Calculated properties

compound  symmetry  method  remark  result
Fe6Al2PN  C2/m  PBEsol  another spin order may be lower  net magnetic moment 8.08 μB/formula unit
Ba2MgF6  P-3m1  r2SCAN0  -  total spin moment per formula unit 0.00 μB